With WC, we obtain for lithium azide (R-3m) a unit cell volume (hexagonal axes) of 132.1 Å³ and a number of formula units Z of 3.
With MACE-MPA-0 (machine-learned potential), we obtain for RbKNb₂O₆ (I4mm) a conventional cell volume of 283.9 Å³, a number of formula units Z of 2 and a volume per atom of 14.20 Å³.